crystal	space group	theory	remark	result
hexagonal CdTe	-	PBEsol	-	unit cell volume (4 atoms) 135.7 Å³
Ti3GeO8	P3m1	PBEsol	-	unit cell volume 283.1 Å³; number of formula units Z 1
LiCdVO4	Cmcm	r²SCAN+U	-	unit cell volume (Z = 4) 343.3 Å³; volume per atom 12.26 Å³
Ge2N2O	Cmc21	PET-MAD-S 1.6 (machine-learned potential)	-	unit cell volume 275.1 Å³; number of atoms in the cell 20
Ag2GeSiSe4	Fmm2	r2SCAN	-	unit cell volume (32 atoms) 796.7 Å³
K2Cd4MnO4(ClO4)(OH)8	P21	r2SCAN	-	unit cell volume (64 atoms) 801.3 Å³
Hg2Mn3S2Te3	R3m	PBEsol	not the ground state	unit cell volume (hexagonal axes) 834.9 Å³; number of atoms in the cell 30; volume per atom 27.83 Å³
TaCr2	Fd-3m	BEEF-vdW	-	unit cell volume (24 atoms) 333.3 Å³
cubic HfO2	Fm-3m	SCAN	-	unit cell volume 126.2 Å³; number of atoms in the cell 12
C20H10N2	P-1	HSE06+D3(BJ)	-	unit cell volume 645.3 Å³; number of formula units Z 2; volume per atom 10.08 Å³
orthorhombic Ba2LaCu3O7	-	PBEsol	-	unit cell volume (Z = 1) 176.0 Å³; volume per atom 13.54 Å³
In2AlGa3P4As2	C2	r²SCAN+SOC	-	unit cell volume 548.0 Å³; number of formula units Z 2
Sr3GaPO3	P63/mmc	r2SCAN	-	unit cell volume 353.5 Å³; number of formula units Z 2
CaMnF6	C2/m	PBEsol	-	unit cell volume (16 atoms) 246.8 Å³; volume per atom 15.42 Å³
Ca2Pd2Zn3	C2/m	r2SCAN	-	unit cell volume (14 atoms) 274.3 Å³; volume per atom 19.59 Å³
Ba3CaSe4	P-3m1	PBE	-	unit cell volume (16 atoms) 551.5 Å³
RbCr2F6	P212121	r²SCAN+U	-	unit cell volume (36 atoms) 616.3 Å³
Ti2IrPtNi2Zn2	P-4m2	r2SCAN	-	unit cell volume (Z = 1) 108.2 Å³; volume per atom 13.53 Å³
GaIn3As2PSb	Cm	r²SCAN+rVV10	-	unit cell volume 439.6 Å³; number of formula units Z 2; volume per atom 27.48 Å³
SrNi4Si2	I4/mcm	r2SCAN	-	unit cell volume 391.4 Å³; number of formula units Z 4; volume per atom 13.98 Å³
Dy2Ni3Si5	Ibam	PBE	-	unit cell volume 600.8 Å³; number of formula units Z 4
InGa2B2As5	R3m	BEEF-vdW	-	unit cell volume (hexagonal axes, 30 atoms) 633.2 Å³
Ru2FeBi	Fm-3m	SevenNet-l3i5 (machine-learned potential)	-	unit cell volume 255.9 Å³; number of formula units Z 4
MgCdS2	Pmc21	PBEsol	-	unit cell volume 188.8 Å³; number of atoms in the cell 8